Crystal; Symmetry; System; Method; Remark; Result; measured
WVB; Cmcm; -; PBE; -; total magnetic moment per atom 0.00 μ_B/atom; -
Zr2TiN3; P-3m1; -; PBEsol; -; "length of lattice vector a 3.147 Å; lattice constant c 7.675 Å; mass density 6.870 g/cm3; mean nearest-neighbour distance 2.206 Å"; -
K2Sn2O3; Cm; -; PBEsol; -; mass density 4.08 g/cm3; K2Sn2O3 (rhombohedral, R-3m): density = 3.98 g/cm³
GaInO₃; R32; -; HSE06@PBE; -; theoretical bandgap energy 3.22 eV; GaInO3 (β-Ga2O3 type, C2/m): band gap = 3.3 eV (approximate)
SiSn; Imm2; -; r2SCAN+rVV10; doubtful: the gap is so narrow that the bands may be crossed or inverted; theoretical minimum vertical band gap 0.312 eV; -
AgTlSb₂Te₄; C2/m; -; r2SCAN; -; "mass density 7.10 g/cm3; formation energy with respect to competing phases 25 meV per atom; cohesive energy per atom 2.55 eV/atom"; -
InAgSr₂; Fm3̄m; -; r2SCAN; -; volume 31.8 A^3/atom; -
ZrCuGe; Pnma; -; r2SCAN; -; total magnetic moment per atom 0.00 μ_B/atom; -
Ta₃ZrN₃; P6₃mc; -; r2SCAN; -; ΔHf -1.26 eV/atom; -
wurtzite gallium(III) nitride; P6₃mc; -0.75% biaxial strain in the (0001) plane; PBEsol; -; total energy per atom referenced to zero strain 2.202 meV per atom; -
B₃As₂Bi; P3m1; -; GW (G₀W₀@PBE); -; theoretical bandgap energy 0.73 eV; -
GaNiMnSb; P3m1; -; r2SCAN+rVV10; -; theoretical bandgap energy 0.00 eV; -